Simulation summary

r2SCAN predicts that HfZr3CN3 (Pmm2) has a unit-cell volume of 97.52 Å³ and a number of formula units Z of 1. HSE06+D3 predicts that C3H9ClSi (P21/m) has a unit-cell volume (28 atoms) of 313.3 Å³ and a volume per atom of 11.19 Å³. PBE+D3(BJ) predicts that Janus SnSSe (#156) has a unit-cell volume of 71.95 Å³, a number of atoms in the cell of 3 and a volume per atom of 23.98 Å³. GFN1-xTB (tight binding) gives rock-salt VC (#225) a unit-cell volume of 70.22 Å³ and a number of formula units Z of 4. GFN1-xTB (tight binding) predicts that Si4Ge3C (#215) has a unit-cell volume of 155.9 Å³ and a number of formula units Z of 1. r2SCAN gives MgFeO(AsO4) (#15) a unit-cell volume of 378.6 Å³ and a number of atoms in the cell of 32. PBE predicts that RbLiTa2O6 (#25) has a unit-cell volume of 130.5 Å³, a number of atoms in the cell of 10 and a volume per atom of 13.05 Å³. r2SCAN predicts that Lu3HfV4O12 (P21/m) has a unit-cell volume of 444.8 Å³, a number of atoms in the cell of 40 and a volume per atom of 11.12 Å³. MACE-MPA-0 (machine-learned potential) predicts that Lu2TaNbO8 (#5) has a unit-cell volume of 289.8 Å³ and a number of formula units Z of 2. PBEsol gives ZrAgCu (#107) a unit-cell volume of 99.83 Å³, a number of atoms in the cell of 6 and a volume per atom of 16.64 Å³. r2SCAN predicts that Y2RhSb (#11) has a unit-cell volume (8 atoms) of 196.5 Å³. MACE-MPA-0+D3(BJ) (machine-learned potential) gives SeO2 (P42/mbc) a unit-cell volume (24 atoms) of 356.3 Å³. r2SCAN predicts that ZrNbN (P4/nmm) has a unit-cell volume of 86.76 Å³ and a number of atoms in the cell of 6. PBEsol gives Be2SiCN4 (#82) a unit-cell volume of 115.5 Å³ and a number of atoms in the cell of 16. r2SCAN predicts that BaSrCu2S3 (#160) has a unit-cell volume (hexagonal axes, 21 atoms) of 468.3 Å³ and a volume per atom of 22.30 Å³. PBEsol gives CaS2 (#71) a unit-cell volume of 135.1 Å³, a number of atoms in the cell of 6 and a volume per atom of 22.52 Å³.